DFT results

N4UW (P4/mmm, No. 123); DFT-PBEsol; unit cell volume: 64.36 Å³; number of atoms in the cell: 6
NScZr (P-6m2, No. 187); DFT-PBEsol; unit cell volume (Z = 2): 92.69 Å³
W5Y (P2/m, No. 10); GAM; unit cell volume: 103.3 Å³; number of formula units Z: 1
AlIn3N6Sc2 (Pm, No. 6); DFT-PBEsol; unit cell volume (Z = 1): 137.4 Å³; volume per atom: 11.45 Å³
V2O3F (Imma); r²SCAN+U+rVV10; unit cell volume (24 atoms): 249.1 Å³
RuTaW4 (P-3m1, No. 164); BLYP; unit cell volume (6 atoms): 99.93 Å³
S3SbSc (P2_1/m, No. 11); hybrid DFT (HSE06); unit cell volume: 252.4 Å³; number of formula units Z: 2
CdClI (C2/m); r²SCAN+rVV10; unit cell volume: 366.4 Å³; number of formula units Z: 4
AuMg2Sr (Cmcm, No. 63); vdW-DF-C09; unit cell volume (Z = 4): 403.8 Å³
Hg2S3Zn (I-4m2, No. 119); Stillinger-Weber (force field); unit cell volume (Z = 2): 278.5 Å³
AlBN2 (P3m1, No. 156); PET-OMAD-S (machine-learned potential); unit cell volume (Z = 1): 32.87 Å³
BaCa2SrTe6Zn2 (Amm2, No. 38); DFT (r2SCAN); unit cell volume (24 atoms): 790.1 Å³
rocksalt calcium telluride; DFT-PBE; unit cell volume: 261.0 Å³; number of formula units Z: 4; volume per atom: 32.62 Å³
C16H13IOSe (P-1, No. 2); r²SCAN+rVV10; unit cell volume: 692.5 Å³; number of formula units Z: 2
As2I2NbSb (P-6m2, No. 187); PBE+D3(BJ); unit cell volume (Z = 1): 168.3 Å³
Ag4STe3Zr (Cm, No. 8); DFT-PBEsol; unit cell volume (18 atoms): 487.9 Å³
AlCuPt (Imma, No. 74); PET-OMAD-S (machine-learned potential); unit cell volume (Z = 4): 158.9 Å³
CoGaGeO5 (P2/m, No. 10); r²SCAN+U; unit cell volume: 319.7 Å³; number of atoms in the cell: 32
C18H8N4Te2 (C2/m, No. 12); r²SCAN+D3(BJ); unit cell volume: 695.0 Å³; number of formula units Z: 2; volume per atom: 10.86 Å³
ZrPtGa (Pnma); DFT (r2SCAN); unit cell volume (12 atoms): 211.1 Å³
Ta2NbW5 (P-4m2); SevenNet-l3i5 (machine-learned potential); unit cell volume (8 atoms): 134.3 Å³
Ge24InPt11 (P2/m, No. 10); DFT (r2SCAN); unit cell volume: 658.4 Å³; number of atoms in the cell: 36
InNi2Sn3 (Pn-3m, No. 224); DFT-PBEsol; unit cell volume: 234.4 Å³; number of atoms in the cell: 12
TiMnCu4Ga2 (P4/mmm); DFT-PBEsol; unit cell volume: 102.8 Å³; number of atoms in the cell: 8